We ran r2SCAN with spin–orbit coupling on mobile holes (h⁺) in orthorhombic Bi2TiO5 (space group No. 62) and found that its maximum power factor per unit relaxation time (PF/τ) at 300 K is 13 ×10¹⁰ W/(m K² s), its maximum power factor per unit relaxation time (PF/τ) at 600 K is 28 ×10¹⁰ W/(m K² s) and its maximum power factor per unit relaxation time (PF/τ) at 900 K is 40 ×10¹⁰ W/(m K² s).